compound & symmetry & method & result \\
\hline
Zn4S3Te & R3m & vdW-DF2 & cell volume (hexagonal axes, 24 atoms) 579.7 Å³ \\
Rh₃Nb₂ & Immm & DFT-PBEsol & cell volume 150.5 Å³; number of formula units Z 2 \\
PuCrRbO₆ & P2₁ & DFT-r2SCAN & cell volume 672.5 Å³; number of formula units Z 4 \\
Ga₂LuGe₂ & I4/mmm & r²SCAN+D3(BJ)-ATM & cell volume (10 atoms) 196.8 Å³ \\
Sc3ZrNi2 & P4/mmm & MACE-MPA-0 (machine-learned potential) & cell volume 109.3 Å³; number of atoms in the cell 6 \\
AuTeSe₄ & C2/m & r²SCAN+rVV10 & cell volume 308.6 Å³; number of atoms in the cell 12 \\
PbNi₃ & Pm3̄m & DFT (LDA) & cell volume 50.89 Å³; number of formula units Z 1; volume per atom 12.72 Å³ \\
CaSrBaH₂S₂ & I4mm & DFT-r2SCAN & cell volume 326.5 Å³; number of atoms in the cell 14; volume per atom 23.32 Å³ \\
Mg₂STe & R3m & DFT-PBEsol & cell volume (hexagonal axes, 12 atoms) 330.4 Å³ \\
CuMg₄ & I4/m & OFR2 & cell volume (Z = 2) 189.8 Å³ \\
Zn₂CdTe₃ & P3m1 & DFT (LDA) & cell volume (6 atoms) 176.0 Å³ \\
LuTaRu2 & Fm-3m & DFT-r2SCAN & cell volume (16 atoms) 266.9 Å³; volume per atom 16.68 Å³ \\
Ir₂PtPdNi₄O₁₆ & Cmm2 & DFT-r2SCAN & cell volume (48 atoms) 484.3 Å³ \\
yttrium disilicide & P6/mmm & DFT-PBE & cell volume (3 atoms) 57.66 Å³; volume per atom 19.22 Å³ \\
NiTi₂B₂ & P4/mbm & optB86b-vdW & cell volume (10 atoms) 103.5 Å³ \\
Ga₂FeGe & P4₂nm & DFT-r2SCAN & cell volume (Z = 4) 248.2 Å³; volume per atom 15.51 Å³ \\
CrRbSe₂ & R3̄m & PET-OMat-S (machine-learned potential) & cell volume (hexagonal axes) 303.6 Å³; number of atoms in the cell 12 \\
Cd3SSe2 & P3m1 & DFT-HSE06 & cell volume 334.2 Å³; number of formula units Z 2 \\
Ge₃Si₅ & Fmm2 & PET-MAD-S 1.6 (machine-learned potential) & cell volume 674.2 Å³; number of formula units Z 4 \\
Ag₃SbO₄ & P4̄3n & DFT-HSE06 & cell volume (16 atoms) 253.6 Å³; volume per atom 15.85 Å³ \\
Cd₂Au₃Ca & P6₃/mmc & DFT-r2SCAN & cell volume (12 atoms) 252.0 Å³; volume per atom 21.00 Å³ \\
SnCuHf & P6₃mc & DFT-r2SCAN & cell volume 109.8 Å³; number of formula units Z 2 \\
PtSc₆S₂ & P6̄2m & DFT (LDA) & cell volume 160.1 Å³; number of atoms in the cell 9 \\
CsRb2InBr3Cl & Pm & SevenNet-l3i5 (machine-learned potential) & cell volume (8 atoms) 338.5 Å³ \\